Simulation summary

According to vdW-DF3-opt2, La4Hg3Ga intermetallic (R-3m) has a cell volume (hexagonal axes, 24 atoms) of 679.3 Å³.